DFT results

| Formula | Symmetry | Theory | Computed band gap [eV] |
|---|---|---|---|
| Cm2TeI2 | R-3m | HSE06 | 0.00 |
| orthorhombic C$_4$H$_{12}$CdI$_2$N$_4$Se$_4$ | Fdd2 | DD-r2SCANH | 4.08 |